## Zr5Mn4Al (Pmmm)
r²SCAN results
energy of formation: -0.11 eV per atom

## GdRu2B2 (Fddd)
r²SCAN results
energy of formation: -0.59 eV per atom

## CsRbKSb (F-43m)
GGA-PBEsol results
energy of formation: -0.40 eV per atom

## Zn3Al5 (Cmmm)
GGA-PBEsol results
energy of formation: 0.03 eV per atom

## LiNdTi2O6 (Pmc21)
r²SCAN results
energy of formation: -3.33 eV per atom

## ordered Mg0.5Zn0.5Se (P-4m2)
r²SCAN results
energy of formation: -1.15 eV per atom

## Ag2NbO3 (P-3)
r²SCAN results
energy of formation: -1.73 eV per atom

## TaV2Mo2Si10 (I4/mmm)
optPBE-vdW results
remark: doubtful: it includes the strain energy of another functional's geometry
energy of formation: -0.29 eV per atom

## LaAgPb (P63mc)
AM05 results
energy of formation: -0.49 eV per atom

## BaZr(IO3)6 (P-1)
r²SCAN results
energy of formation: -0.98 eV per atom

## Co2GaGe (Fm-3m)
TM results
energy of formation: -0.32 eV per atom

## ordered Mg0.25Hg0.75Se0.5Te0.5 (Cmm2)
DFT-LDA results
energy of formation: -0.38 eV per atom

## Al7P6Sb (R3m)
HSE results
energy of formation: -0.63 eV per atom

## Ir2VO7 (P4/nmm)
r2SCAN+rVV10 results
energy of formation: -1.16 eV per atom

## Zn0.75Cu0.25WO4 (P2/c), random-alloy phase
r²SCAN results
energy of formation: -2.05 eV per atom

## ZrV2S5Se (Cm)
r2SCAN+rVV10 results
energy of formation: -1.26 eV per atom

## Ag2VBr6 (C2/c)
r2SCAN+U+rVV10 results
energy of formation: -0.53 eV per atom

## LaY0.25In0.75O3 (Pnma), random alloy
r²SCAN results
energy of formation: -3.04 eV per atom

## Be2SiC2 (P42/nmc)
r2SCAN+rVV10 results
energy of formation: -0.11 eV per atom

## LuScSiO5 (C2/c)
r²SCAN results
energy of formation: -3.56 eV per atom

## ScTiGa4 (I-4m2)
r²SCAN results
energy of formation: -0.52 eV per atom

## ZrIr2In (Fm-3m)
HSE results
remark: doubtful: it includes the strain energy of another functional's geometry
energy of formation: -0.74 eV per atom

## AgScPuS4 (Imma)
r²SCAN results
energy of formation: -1.61 eV per atom

## MgRuGa (Amm2)
r²SCAN results
energy of formation: -0.24 eV per atom

## ZnGa8 (I4/mmm)
r²SCAN results
energy of formation: 0.15 eV per atom

## Ce4CBr2Cl3 (C2/m)
r2SCAN+U results
energy of formation: -1.89 eV per atom

## Ba3B6O11F2 (P21)
r²SCAN results
energy of formation: -3.04 eV per atom

## FrCdP (P4/nmm)
r2SCAN+rVV10 results
energy of formation: -0.45 eV per atom

## B2O3-II
DFT-LDA results
remark: doubtful: it includes the strain energy of another functional's geometry
energy of formation: -2.79 eV per atom
expt.: B2O3 (hexagonal, P3121): formation enthalpy -1273.5 kJ/mol (298 K)

## Li2ThPbSe4 (P2/m)
r2SCAN+SOC results
energy of formation: -1.41 eV per atom

## FeNiP (P-62m)
r²SCAN results
energy of formation: -0.38 eV per atom

## Ca2BN2Cl (R-3m)
MS-B86bl results
energy of formation: -1.45 eV per atom